{"compound": "V2MnBaLi2O8", "space_group": "P-3", "method": "r2SCAN+U", "molar heat capacity at constant volume at 50 K [J/(mol K)]": 41, "molar heat capacity at constant volume at 100 K [J/(mol K)]": 112, "molar heat capacity at constant volume at 200 K [J/(mol K)]": 210, "molar heat capacity at constant volume at 298 K [J/(mol K)]": 260, "molar heat capacity at constant volume at 600 K [J/(mol K)]": 319, "molar heat capacity at constant volume at 1000 K [J/(mol K)]": 337}
{"compound": "Ca3AuIn3Ge2 (calcium gold indium germanide)", "space_group": "P-62m", "method": "r²SCAN", "energy above the hull (EAH) [meV/atom]": 0.0, "cohesive energy per atom [eV per atom]": 3.42, "density of states at the Fermi level [per eV per atom]": 0.17, "band value of the electronic specific heat coefficient [mJ/(mol K²)]": 3.69, "density [g/cc]": 6.33, "ΔE_f with SOC [eV per atom]": -0.694}
{"compound": "TiTa2Co9 intermetallic", "space_group": "P-3m1", "method": "a learned potential, harmonic, at constant volume, without any electrons' part, on a structure that the potential relaxed and DFT didn't", "harmonic vibrational heat capacity at T = 298 K using a machine-learning force field (MLFF) [J/(mol K)]": 275}
{"compound": "Sn3V2S6Se4", "space_group": "P3m1", "system": "+2% [11-20] uniaxial strain", "method": "PBEsol+DMFT", "γ_el [mJ/(mol K²)]": 84.66}
{"compound": "HfZr3Re6Zn2", "space_group": "P3m1", "method": "r2SCAN, quasi-harmonic to first order, at constant pressure, with the electrons' part, if any", "heat capacity at constant pressure at room temperature (r2SCAN) [J/(mol K)]": 290}
{"compound": "V2RuSi", "space_group": "Ama2", "method": "r²SCAN", "energy above the hull (EAH) [meV/atom]": 12, "cohesive energy per atom [eV per atom]": 5.70, "density of states at the Fermi level [per eV per atom]": 0.54, "band value of the electronic specific heat coefficient [mJ/(mol K²)]": 5.12, "density [g/cc]": 7.53}
{"compound": "SrMo3O14P2", "space_group": "P21/m", "method": "r2SCAN+U", "molar heat capacity at constant volume at 50 K [J/(mol K)]": 62, "molar heat capacity at constant volume at 100 K [J/(mol K)]": 154, "molar heat capacity at constant volume at 200 K [J/(mol K)]": 274, "molar heat capacity at constant volume at 298 K [J/(mol K)]": 342, "molar heat capacity at constant volume at 600 K [J/(mol K)]": 438, "molar heat capacity at constant volume at 1000 K [J/(mol K)]": 474}
{"compound": "WMo3Se8 (tungsten molybdenum selenide)", "space_group": "P-6m2", "method": "r2SCAN+rVV10", "50 K vibrational entropy [J/(mol K)]": 28, "100 K vibrational entropy [J/(mol K)]": 101, "200 K vibrational entropy [J/(mol K)]": 245, "298 K vibrational entropy [J/(mol K)]": 350, "600 K vibrational entropy [J/(mol K)]": 550, "1000 K vibrational entropy [J/(mol K)]": 701}
{"compound": "LaGaSe2 (lanthanum gallium selenide)", "space_group": "Pm", "method": "r2SCAN+rVV10", "molar heat capacity at constant volume at 50 K [J/(mol K)]": 39.2, "molar heat capacity at constant volume at 100 K [J/(mol K)]": 74.4, "molar heat capacity at constant volume at 200 K [J/(mol K)]": 92.0, "molar heat capacity at constant volume at 298 K [J/(mol K)]": 96.0, "molar heat capacity at constant volume at 600 K [J/(mol K)]": 98.8, "molar heat capacity at constant volume at 1000 K [J/(mol K)]": 99.6}
{"compound": "a-Si0.54Ge0.22Ti0.16B0.08O1.96", "method": "r2SCAN+rVV10", "remark": "a learned potential made the glass; the cells have voids", "S_vib(300 K) [k_B per atom]": 1.94, "E_ZPE [meV/atom]": 96.0}
{"compound": "Au2Ba4AsP", "space_group": "P2/m", "method": "r2SCAN+rVV10", "50 K vibrational entropy [J/(mol K)]": 93.6, "100 K vibrational entropy [J/(mol K)]": 196.8, "200 K vibrational entropy [J/(mol K)]": 323.2, "298 K vibrational entropy [J/(mol K)]": 400.8, "600 K vibrational entropy [J/(mol K)]": 538.4, "1000 K vibrational entropy [J/(mol K)]": 640.8}
{"compound": "FeNiPd2P2 (iron nickel palladium phosphide)", "space_group": "P-4m2", "method": "PBEsol+DMFT", "γ_el [mJ/(mol K²)]": 2.874}